Calculated properties

According to r2SCAN meta-GGA, Be2 Mg1 P2 in P-3m1 has a specific heat at constant volume at 298 K of 0.954 J g⁻¹ K⁻¹. According to r2SCAN meta-GGA, Bi1 F1 O4 S1 in C2/m has a specific heat at constant volume at 298 K of 0.381 J g⁻¹ K⁻¹. According to r2SCAN meta-GGA, half-Heusler TiNiGe in F-43m has a specific heat at constant volume at 298 K of 0.377 J g⁻¹ K⁻¹. According to r2SCAN+rVV10, Hg1 Na4 P2 in R-3m has a specific heat at constant volume at 298 K of 0.464 J g⁻¹ K⁻¹. At the r2SCAN+rVV10 level, Ba1 Cs1 S4 V1 in Pnma shows a specific heat at constant volume at 298 K of 0.352 J g⁻¹ K⁻¹. According to r2SCAN meta-GGA, Ag1 Cr1 O6 Te1 in Cc has a specific heat at constant volume at 298 K of 0.433 J g⁻¹ K⁻¹. At the r2SCAN meta-GGA level, Li2BeH4 in P21/c shows a specific heat at constant volume at 298 K of 3.16 J g⁻¹ K⁻¹. According to r2SCAN+rVV10, Se4 Sn2 Zr1 in Pbam has a specific heat at constant volume at 298 K of 0.261 J g⁻¹ K⁻¹. According to r2SCAN+rVV10, MgGa2TeSe3 in P1 has a specific heat at constant volume at 298 K of 0.311 J g⁻¹ K⁻¹. At the r2SCAN meta-GGA level, Ba3Sc2O5Te in P4/mmm shows a specific heat at constant volume at 298 K of 0.335 J g⁻¹ K⁻¹. According to r2SCAN meta-GGA, K3 S8 Sc3 Sn1 in R-3m has a specific heat at constant volume at 298 K of 0.548 J g⁻¹ K⁻¹. At the r2SCAN+U level, Mn2(PO4)F in C2/c shows a specific heat at constant volume at 298 K of 0.645 J g⁻¹ K⁻¹. According to r2SCAN meta-GGA, Nd4 O7 Se3 Si2 in I41/amd has a specific heat at constant volume at 298 K of 0.317 J g⁻¹ K⁻¹. According to r2SCAN meta-GGA, ZnRh2Se4 in Fd-3m has a specific heat at constant volume at 298 K of 0.278 J g⁻¹ K⁻¹. According to r2SCAN+rVV10, Be1 Te2 Zn1 in Pmn21 has a specific heat at constant volume at 298 K of 0.273 J g⁻¹ K⁻¹. At the r2SCAN meta-GGA level, suolunite (Ca2Si2O5(OH)2·H2O) shows a specific heat at constant volume at 298 K of 0.846 J g⁻¹ K⁻¹.